Crystal	Symmetry	Method	Remark	Excess enthalpy over a mechanical mixture of Cm ICl and Cm BrCl [meV per atom]
IBrCl2	Cm	HSE06+D3(BJ)	doubtful: the cell and its end members may not have kept one structure	17.88